Simulation summary

We ran DFT (r2SCAN) on ThY2Ce3S6 (space group C2/m, No. 12) and found that its E above hull is 8 meV atom⁻¹, its cohesive energy per atom is 5.92 eV atom⁻¹, its DOS at the Fermi level is 0.68 per eV per atom, its Sommerfeld parameter γ from the bare DOS at EF is 19.3 mJ/(mol K²), its mass density is 6.13 g/cm^3 and its formation energy per atom including spin-orbit coupling is -2.263 eV atom⁻¹.
When SnGa3Ru4 (space group P4/mmm, No. 123) is calculated with DFT (r2SCAN), the E above hull is 25 meV atom⁻¹, the cohesive energy per atom is 4.87 eV atom⁻¹, the DOS at the Fermi level is 0.78 per eV per atom, the Sommerfeld parameter γ from the bare DOS at EF is 14.72 mJ/(mol K²), the mass density is 10.68 g/cm^3 and the formation energy per atom including spin-orbit coupling is -0.251 eV atom⁻¹.
We ran DFT (r2SCAN) on Hf4Mn2In5 (space group P2/m) and found that its E above hull is 30 meV atom⁻¹, its cohesive energy per atom is 4.20 eV atom⁻¹, its DOS at the Fermi level is 0.48 per eV per atom, its Sommerfeld parameter γ from the bare DOS at EF is 12.3 mJ/(mol K²), its mass density is 10.24 g/cm^3 and its formation energy per atom including spin-orbit coupling is -0.211 eV atom⁻¹.
When InAgScLa (space group F-43m, No. 216) is calculated with DFT (r2SCAN), the E above hull is 81 meV atom⁻¹, the cohesive energy per atom is 3.69 eV atom⁻¹, the DOS at the Fermi level is 0.79 per eV per atom, the Sommerfeld parameter γ from the bare DOS at EF is 7.44 mJ/(mol K²) and the mass density is 6.55 g/cm^3.
When SnPt2BaSb (space group P4/nmm, No. 129) is calculated with DFT (r2SCAN), the E above hull is 13 meV atom⁻¹, the cohesive energy per atom is 4.73 eV atom⁻¹, the DOS at the Fermi level is 0.46 per eV per atom, the Sommerfeld parameter γ from the bare DOS at EF is 5.50 mJ/(mol K²), the mass density is 10.56 g/cm^3 and the formation energy per atom including spin-orbit coupling is -0.855 eV atom⁻¹.
When Ti6PtIn (space group Pm-3) is calculated with DFT (r2SCAN), the E above hull is 31 meV atom⁻¹, the cohesive energy per atom is 4.94 eV atom⁻¹, the DOS at the Fermi level is 1.05 per eV per atom, the Sommerfeld parameter γ from the bare DOS at EF is 19.76 mJ/(mol K²), the mass density is 7.35 g/cm^3 and the formation energy per atom including spin-orbit coupling is -0.420 eV atom⁻¹.
We ran DFT (r2SCAN) on Sn2CuCa (space group P2_1/m, No. 11) and found that its E above hull is 20 meV atom⁻¹, its cohesive energy per atom is 3.52 eV atom⁻¹, its DOS at the Fermi level is 0.27 per eV per atom, its Sommerfeld parameter γ from the bare DOS at EF is 2.48 mJ/(mol K²), its mass density is 5.92 g/cm^3 and its formation energy per atom including spin-orbit coupling is -0.397 eV atom⁻¹.
When GaSr2Si2 (space group C2/m, No. 12) is calculated with DFT (r2SCAN), the E above hull is 70 meV atom⁻¹, the cohesive energy per atom is 3.63 eV atom⁻¹, the DOS at the Fermi level is 0.36 per eV per atom, the Sommerfeld parameter γ from the bare DOS at EF is 4.20 mJ/(mol K²) and the mass density is 3.90 g/cm^3.
We ran DFT (r2SCAN) on Ba4AgN (space group P21/c) and found that its E above hull is 44 meV atom⁻¹, its cohesive energy per atom is 2.98 eV atom⁻¹, its DOS at the Fermi level is 0.54 per eV per atom, its Sommerfeld parameter γ from the bare DOS at EF is 7.68 mJ/(mol K²) and its mass density is 4.27 g/cm^3.
We ran DFT (r2SCAN) on InBiSbO6 (space group P4_2nm, No. 102) and found that its E above hull is 70 meV atom⁻¹, its cohesive energy per atom is 4.15 eV atom⁻¹, its DOS at the Fermi level is 0.24 per eV per atom, its Sommerfeld parameter γ from the bare DOS at EF is 5.13 mJ/(mol K²), its mass density is 7.54 g/cm^3 and its formation energy per atom including spin-orbit coupling is -1.395 eV atom⁻¹.
When Sn4Cs3Cl12 (space group Im-3m, No. 229) is calculated with r²SCAN+rVV10, the E above hull is 62 meV atom⁻¹, the cohesive energy per atom is 3.27 eV atom⁻¹, the DOS at the Fermi level is 0.12 per eV per atom, the Sommerfeld parameter γ from the bare DOS at EF is 5.5 mJ/(mol K²), the mass density is 3.38 g/cm^3 and the formation energy per atom including spin-orbit coupling is -1.581 eV atom⁻¹.
We ran DFT (r2SCAN) on Zn7Mg2La3 (space group R-3m, No. 166) and found that its E above hull is 67 meV atom⁻¹, its cohesive energy per atom is 2.41 eV atom⁻¹, its DOS at the Fermi level is 0.68 per eV per atom, its Sommerfeld parameter γ from the bare DOS at EF is 19.2 mJ/(mol K²) and its mass density is 6.16 g/cm^3.
When Ga2PdIr (space group P4/mmm, No. 123) is calculated with DFT (r2SCAN), the E above hull is 46 meV atom⁻¹, the cohesive energy per atom is 4.74 eV atom⁻¹, the DOS at the Fermi level is 0.26 per eV per atom, the Sommerfeld parameter γ from the bare DOS at EF is 2.48 mJ/(mol K²), the mass density is 12.77 g/cm^3 and the formation energy per atom including spin-orbit coupling is -0.492 eV atom⁻¹.
When ZnCu2Ti (space group P4/mmm, No. 123) is calculated with DFT (r2SCAN), the E above hull is 75 meV atom⁻¹, the cohesive energy per atom is 3.60 eV atom⁻¹, the DOS at the Fermi level is 0.54 per eV per atom, the Sommerfeld parameter γ from the bare DOS at EF is 5.04 mJ/(mol K²) and the mass density is 7.47 g/cm^3.
When BiAu2La5 (space group I4/mcm, No. 140) is calculated with DFT (r2SCAN), the E above hull is 30 meV atom⁻¹, the cohesive energy per atom is 4.37 eV atom⁻¹, the DOS at the Fermi level is 0.94 per eV per atom, the Sommerfeld parameter γ from the bare DOS at EF is 17.76 mJ/(mol K²), the mass density is 8.52 g/cm^3 and the formation energy per atom including spin-orbit coupling is -0.788 eV atom⁻¹.
We ran DFT (r2SCAN) on Ga4Au3NiCa2 (space group P-4m2, No. 115) and found that its E above hull is 69 meV atom⁻¹, its cohesive energy per atom is 3.60 eV atom⁻¹, its DOS at the Fermi level is 0.42 per eV per atom, its Sommerfeld parameter γ from the bare DOS at EF is 9.9 mJ/(mol K²), its mass density is 8.70 g/cm^3 and its formation energy per atom including spin-orbit coupling is -0.577 eV atom⁻¹.